* NH4B9N9(BF3)(B2F7) (P1): r2SCAN meta-GGA net moment 0.0 μB/atom
* CoSbSe (P2/m): r2SCAN meta-GGA (remark: the magnetic order is undecided) net moment 0.1 μB/atom
* Ca2HgO6Te (P-1): r2SCAN meta-GGA net moment 0.0 μB/atom
* Ca2Hg2Sr (I4/mmm): GGA-PBEsol net moment 0.0 μB/atom
* K2LaO(AsO4) (Ima2): r2SCAN meta-GGA net moment 0.0 μB/atom
* Cl4O3 (P1): r²SCAN+D4 net moment 0.0 μB/atom
* Cs3F4Tl (Pm-3m): r²SCAN+rVV10 net moment 0.0 μB/atom
* BBiNi2O10P2 (P21/m): r²SCAN+U net moment 0.0 μB/atom
* chalcopyrite-type LiN2P: HSE06 hybrid DFT net moment 0.0 μB/atom
* GeNbRh (F-43m): r2SCAN meta-GGA net moment 0.0 μB/atom
* AcCrAsF (P4/nmm): r2SCAN meta-GGA net moment 0.0 μB/atom
* ScOsSi (P-62m): r2SCAN meta-GGA net moment 0.0 μB/atom
* Br2Cl4Cu2Sn (P1): HSE06 hybrid DFT net moment 0.0 μB/atom
* cubic antiperovskite Ca3NSn: r²SCAN+rVV10 net moment 0.1 μB/atom
* β-BH4K: r2SCAN meta-GGA net moment 0.0 μB/atom
* BFe3O6 (P63/m): HSE06 hybrid DFT net moment 0.0 μB/atom
* B6ScW2 (R-3m): GGA-PBE net moment 0.0 μB/atom
* C2LiO6Rh (R-3): r2SCAN meta-GGA net moment 0.0 μB/atom
* Cl4Rb2Sr (I4/mmm): r²SCAN+D3 net moment 0.0 μB/atom
* B3H3O3 (R3): r²SCAN+rVV10 net moment 0.0 μB/atom
* NNb2S2 (P-3m1): r²SCAN+rVV10 net moment 0.0 μB/atom
* BeCZr (P-6m2): GGA-PBEsol net moment 0.0 μB/atom
* Na2O3Pb2 (C2): r2SCAN meta-GGA net moment 0.0 μB/atom
* Br2Cl2Na2V (Cmmm): r²SCAN+U+rVV10 net moment 0.0 μB/atom